| crystal | space group | system | method | median free path (heat carriers) [nm] | median speed (heat carriers) [km/s] | median lifetime (heat carriers) [ps] |
|---|---|---|---|---|---|---|
| Al5La3O12 garnet | - | 300 K | r2SCAN meta-GGA | 220 | 3.8 | 36 |
| kesterite Cu2Se4SnZn | - | 300 K | r2SCAN meta-GGA | 220 | 2.3 | 110 |
| GeNiO3 | R-3 | 600 K | r²SCAN+U | 28 | 4.0 | 6.2 |
| KLaS4Si | P21 | 300 K | r²SCAN+rVV10 | 10 | 1.9 | 4.4 |
| MnSSe | R3m | 600 K | r²SCAN+rVV10 | 33 | 2.8 | 9.4 |
| MgO6PdTe | P-31c | 600 K | r2SCAN meta-GGA | 23 | 3.3 | 5.9 |
| IrMgO6Ru | P-31c | 600 K | r2SCAN meta-GGA | 43 | 3.7 | 8.3 |
| α-BiNbO4 | - | 300 K | r2SCAN meta-GGA | 6.3 | 2.0 | 4.2 |
| colquiriite-type CaF6GaLi | - | 300 K | r2SCAN meta-GGA | 20 | 2.9 | 6.3 |
| CaS3Sr2 | Immm | 600 K | r²SCAN+rVV10 | 23 | 2.8 | 7.6 |
| BaBi2Ga2O7 | C2 | at 600 K | r2SCAN meta-GGA | 7.5 | 1.7 | 4.2 |
| alpha-CdCrO4 | - | 600 K | r2SCAN meta-GGA | 12 | 2.3 | 4.3 |
| F6FeMg2 | P42/mnm | 300 K | r²SCAN+U | 20 | 3.2 | 5.6 |
| (VO)2P2O7 | Pbcn | at 600 K | r²SCAN+U | 22 | 3.7 | 4.5 |
| Cl8CoMg3 | R-3m | 600 K | r²SCAN+U+rVV10 | 11 | 2.8 | 3.3 |
| CaN2Zr | R-3m | 600 K | r2SCAN meta-GGA | 6.5 | 4.2 | 1.6 |
| BiNa3O4 | P2/c | 600 K | r2SCAN meta-GGA | 9.7 | 2.7 | 3.5 |
| As2Co7O12 | Imma | 600 K | r²SCAN+U | 29 | 3.2 | 8.1 |
| Zn2GeO4 | P4122 | at 300 K | r2SCAN meta-GGA | 150 | 3.7 | 32 |
| MgO20Ru4Sr10 | I4/m | 600 K | r2SCAN meta-GGA | 15 | 3.4 | 4.4 |
| LiRhS2 | P-3m1 | 600 K | r2SCAN meta-GGA | 12 | 3.7 | 2.7 |
| HfMg2O4 | C2/m | 600 K | r2SCAN meta-GGA | 42 | 3.5 | 11 |
| In2O5Sn | Pnma | 300 K | r2SCAN meta-GGA | 19 | 2.9 | 5.7 |
| Al4CuInS8 | R3m | 600 K | r2SCAN meta-GGA | 40 | 3.3 | 8.9 |